According to r2SCAN with HSE06 band edges, interstitial O in dolomite CaMg(CO3)2 in R-3 (in the growth that favours it most) (remark: further charges may be stable) has a formation energy with Fermi level at valence band top (charge +2) of 2.32 eV, a formation energy with Fermi level at valence band top (charge +1) of 2.40 eV, a formation energy with Fermi level at valence band top (charge 0) of 3.34 eV, a formation energy with Fermi level at valence band top (charge -1) of 6.40 eV and a formation energy with Fermi level at valence band top (charge -2) of 9.27 eV.
According to r²SCAN, La2SiO in R-3m has a density of 5.80 g/cm³, an energy above competing phases of 262 meV/atom, a cohesive energy of 5.56 eV/atom and a states at Fermi level of 0.59 per eV per atom.